Simulation summary

Task: estimate the HSE06 + spin-orbit coupling result for the AlAsP (P content 56.25%)/aluminum phosphide heterojunction, coherently strained to (001)-oriented AlP.
Answer: conduction band lineup (AlP measured from AlAs0.4375P0.5625) -0.0343 eV, valence band lineup (AlAs0.4375P0.5625 measured from AlP) 0.365 eV, calculated band gap of AlAs0.4375P0.5625 1.92 eV and calculated band gap of AlP 2.25 eV

Task: estimate the r²SCAN result for HfPd5Pt6 (space group P2/m).
Answer: ΔEf -0.40 eV per atom

Q: What does r²SCAN+U give for CrNaO6Si2 pyroxene?
A: The MFP above which phonons contribute half of κL at room temperature from the Boltzmann transport equation with r²SCAN+U is 39.8 nm and the four-phonon scattering fraction for heat-carrying modes at room temperature from the Boltzmann transport equation with r2SCAN+U is 12.6 %.

Task: estimate the r²SCAN result for Mg3Ni4Ge4 (space group Immm).
Answer: average volume per atom 14.8 Å³/atom

Task: estimate the r²SCAN+rVV10 result for Ir3La8STe4 (space group R-3m).
Answer: reflectance at 450 nm 44 %, reflectance at 550 nm 36 %, reflectance at 633 nm 30 % and reflectance at 650 nm 29 %

Task: estimate the r²SCAN with HSE06 band edges result for V on Zn's site in Ca3Cu2Zn2As4 (space group P-3m1) (in the growth that favours it most).
Answer: E_form at the VBM (q = +1) 0.81 eV, E_form at the VBM (q = 0) 0.61 eV, E_form at the VBM (q = -1) 1.08 eV and E_form at the VBM (q = -2) 1.88 eV

Task: estimate the r²SCAN+U+rVV10 result for Cu2FeI4 (space group I-42m).
Answer: energy separation to the next valence band of the same spin 0.01 eV

Task: estimate the r²SCAN result for Pb substituting for Au in Nb3Au2 (space group I4/mmm) (1 in 10).
Answer: DOS near EF (about ±0.4 eV) 0.568 states/eV per atom